Calculated properties

PBEsol predicts that KHI2 (space group I4/mcm) has a cell volume V of 537.6 Å³ and a number of formula units Z of 4.